DFT results

With PET-OMat-S (machine-learned potential), we obtain for Nb<sub>6</sub>Au<sub>7</sub> (space group R-3m) a volume of the unit cell (hexagonal axes, Z = 3) of 709.7 Å³ and a volume per atom of 18.20 Å³.
With r2SCAN+D3(BJ), we obtain for C<sub>4</sub>H<sub>6</sub> (space group C2/m) (remark: doubtful) a volume of the unit cell (Z = 2) of 173.6 Å³ and a volume per atom of 8.678 Å³.
Calculations on Cu<sub>4</sub>Bi<sub>2</sub>O (space group P1) with r2SCAN+rVV10 yield a cell volume (77 atoms) of 1347 Å³ and a volume per atom of 17.49 Å³.
With HSE06+D3, we obtain for RhPBr<sub>2</sub> (space group P3m1) a cell volume of 84.56 Å³ and a number of atoms in the cell of 4.
Calculations on WMo<sub>4</sub> (space group C2/m) with r²SCAN yield a unit-cell volume of 157.0 Å³ and a number of formula units Z of 2.
With r2SCAN+rVV10, we obtain for K<sub>2</sub>NaNpCl<sub>6</sub> (space group P2<sub>1</sub>/c) a unit cell volume of 569.6 Å³, a number of atoms in the cell of 20 and a volume per atom of 28.48 Å³.
Calculations on TiTaO<sub>4</sub> (space group Cmmm) with GGA-PBE yield a volume of the conventional unit cell of 137.5 Å³ and a number of atoms in the cell of 12.
Calculations on Nb14RhZn (space group Cmmm) with r²SCAN yield a unit cell volume of 559.4 Å³ and a number of formula units Z of 2.
Calculations on Mg2MnO6W (space group R3) with r2SCAN+U yield a unit cell volume (hexagonal axes) of 324.3 Å³, a number of atoms in the cell of 30 and a volume per atom of 10.81 Å³.
With PET-OMAD-S (machine-learned potential), we obtain for TaNbAsSb (space group Pc) a unit cell volume (8 atoms) of 152.1 Å³ and a volume per atom of 19.01 Å³.
Calculations on CsRbSb2S4 (space group No. 5) with r²SCAN yield a conventional cell volume of 565.4 Å³ and a number of atoms in the cell of 16.
Calculations on CaF2 (space group Fm-3m) with LDA yield a cell volume (Z = 4) of 150.4 Å³ and a volume per atom of 12.53 Å³.